{"compound": "In₄S₃", "space_group": "Pnnm", "system": "temperature: 900, bands: hse06, carriers: holes, doping: 19", "method": "AMSET without the carriers' screening of phonons (r2SCAN's bands fitted to HSE06's, with spin-orbit coupling)", "p-type Seebeck coefficient S (10¹⁹ cm⁻³, 900 K, AMSET) [uV/K]": 397}